Calculated properties

We ran HSE06 on oxygen-site fluorine in Ba1 O8 P2 Zn2 (#14) (site 4e at 0.44 0.65 0.62) and found that its (+/-) CTL above the VBM is 4.16 eV and its (+/-) CTL below the CBM is 1.95 eV. When Ca1 Mg1 S2 (#63) is calculated with DSH, the theoretical band gap is 4.68 eV.